Calculated properties

- trigonal Mg2SSe in P3m1, #156: RPBE volume of the conventional unit cell (4 atoms) 102.9 Å³
- LiIrAs in P4/nmm: DFT-r2SCAN volume of the conventional unit cell 97.38 Å³, number of atoms in the cell 6